Calculated properties

Task: estimate the r²SCAN result for Mg2NiRhGe2 (space group Ibam).
Answer: energy above the convex hull 42 meV per atom, cohesive energy E_c 3.99 eV/atom, density of states at the Fermi energy 0.54 per eV per atom, Sommerfeld parameter γ from the bare DOS at E_F 7.68 mJ/(mol K²) and volumetric mass density 6.05 g/cc